DFT results

Q: What does the Bethe-Salpeter equation for an X-ray absorption spectrum (on r2SCAN's bands) give for β-silver orthovanadate?
A: The σ$_{abs}$ at the first O K-edge XAS peak (BSE) is 1.91 Mb.